Calculated properties

## titanium manganese carbide TiMn2C (space group P4/nmm), double counting: fixed, bands: r2scan, kelvin: 600
r2SCAN+DMFT at 600 K with a fixed double counting results
magnetic-ion character at the poorer band edge in DMFT, set to 0 if gapless or if a wide band determines the gap: 0.00 %

## manganese boride MnB4 (space group Im-3m)
PBEsol+DMFT at 600 K with a fixed double counting results
magnetic-ion character at the poorer band edge in DMFT, set to 0 if gapless or if a wide band determines the gap: 0.00 %

## iron rhodium silicide Fe5Rh8Si3 (space group Pm-3m), double counting: fixed, bands: r2scan, kelvin: 600
r2SCAN+DMFT at 600 K with a fixed double counting results
magnetic-ion character at the poorer band edge in DMFT, set to 0 if gapless or if a wide band determines the gap: 0.00 %
mean long-time local moment on iron in dynamical mean-field theory: 2.82 μ_B

## niobium molybdenum sulfide NbMo6S8 (space group R-3), double counting: fixed, bands: pbesol, kelvin: 600
PBEsol+DMFT at 600 K with a fixed double counting results
magnetic-ion character at the poorer band edge in DMFT, set to 0 if gapless or if a wide band determines the gap: 0.00 %

## magnesium manganese titanium oxide MgMnTi2O6 (space group R3), u: 2.0, j: 0.76, double counting: following, bands: pbesol, kelvin: 600
PBEsol+DMFT at 600 K with U = 2 eV and J = 0.76 eV results
magnetic-ion character at the poorer band edge in DMFT, set to 0 if gapless or if a wide band determines the gap: 9 %

## yttrium vanadium manganese carbide Y2VMnC3 (space group C2/m), double counting: fixed, bands: r2scan, kelvin: 600
r2SCAN+DMFT at 600 K with a fixed double counting results
magnetic-ion character at the poorer band edge in DMFT, set to 0 if gapless or if a wide band determines the gap: 0.00 %

## antiperovskite Ni3CdN
PBEsol+DMFT at 600 K with a fixed double counting results
magnetic-ion character at the poorer band edge in DMFT, set to 0 if gapless or if a wide band determines the gap: 0.00 %

## K3SrRhNb3O12 (space group Amm2), double counting: following, bands: r2scan, kelvin: 600
r2SCAN+DMFT at 600 K results
magnetic-ion character at the poorer band edge in DMFT, set to 0 if gapless or if a wide band determines the gap: 0.00 %

## iron silicide Fe5Si3 (space group Cmmm), double counting: fixed, bands: pbesol, kelvin: 600
PBEsol+DMFT at 600 K with a fixed double counting results
magnetic-ion character at the poorer band edge in DMFT, set to 0 if gapless or if a wide band determines the gap: 0.00 %

## manganese aluminum tin silicide Mn2AlSn3Si3 (space group I4mm), double counting: fixed, bands: pbesol, kelvin: 600
PBEsol+DMFT at 600 K with a fixed double counting results
magnetic-ion character at the poorer band edge in DMFT, set to 0 if gapless or if a wide band determines the gap: 0.00 %

## TiNiSi-type MnCoSi, j: 0.88, double counting: fixed, bands: r2scan, kelvin: 600
r2SCAN+DMFT at 600 K with J = 0.88 eV and a fixed double counting results
magnetic-ion character at the poorer band edge in DMFT, set to 0 if gapless or if a wide band determines the gap: 0.00 %

## strontium technetium oxide Sr7Tc8O24 (space group Pm-3m), double counting: following, bands: pbesol, kelvin: 600
PBEsol+DMFT at 600 K results
magnetic-ion character at the poorer band edge in DMFT, set to 0 if gapless or if a wide band determines the gap: 0.00 %

## scandium iron boride Sc3Fe7B2 (space group P63/mmc), u: 6.6, double counting: fixed, bands: pbesol, kelvin: 600
PBEsol+DMFT at 600 K with U = 6.6 eV and a fixed double counting results
magnetic-ion character at the poorer band edge in DMFT, set to 0 if gapless or if a wide band determines the gap: 0.00 %

## Cr3Fe3Si2P (space group P-62m), j: 0.6, double counting: fixed, bands: r2scan, kelvin: 600
r2SCAN+DMFT at 600 K with J = 0.6 eV and a fixed double counting results
magnetic-ion character at the poorer band edge in DMFT, set to 0 if gapless or if a wide band determines the gap: 0.00 %

## YTh4CoPd14 (space group C2/m), double counting: fixed, bands: pbesol, kelvin: 600
PBEsol+DMFT at 600 K with a fixed double counting results
magnetic-ion character at the poorer band edge in DMFT, set to 0 if gapless or if a wide band determines the gap: 0.00 %

## CoNi intermetallic (space group R-3m)
PBEsol+DMFT at 600 K with a fixed double counting results
magnetic-ion character at the poorer band edge in DMFT, set to 0 if gapless or if a wide band determines the gap: 0.00 %
mean long-time local moment on cobalt in dynamical mean-field theory: 0.89 μ_B

## CrTa17N9 (space group Cm), j: 0.35, double counting: following, bands: pbesol, kelvin: 600
PBEsol+DMFT at 600 K with J = 0.35 eV results
magnetic-ion character at the poorer band edge in DMFT, set to 0 if gapless or if a wide band determines the gap: 0.00 %